DFT results

| Compound | Symmetry | Theory | Result |
|---|---|---|---|
| Zr2TiC2 | No. 12 | r²SCAN | zz component of the Ti electric-field-gradient tensor in its principal axis system -9.91 ×10²¹ V/m²; electric field gradient asymmetry η at the titanium nucleus 0.80; magnitude of CQ(Ti) 59.2 MHz; frequency of the uppermost Ti NQR line 11.8 MHz |
| Ag3O | No. 162 | r²SCAN | mean on-site force constant Φii of Ag 96 N/m; mean on-site force constant Φii of O 90 N/m |
| SrSn3S4 | No. 6 | r2SCAN+rVV10 | elastic modulus c44 20.3 GPa; elastic modulus c55 19.2 GPa; elastic modulus c66 46.2 GPa; elastic modulus c15 3.8 GPa; elastic modulus c25 -1.4 GPa; elastic modulus c35 6.7 GPa |
| BaLaMgRuO6 | I-4 | r²SCAN | net magnetization 0.00 μB/atom |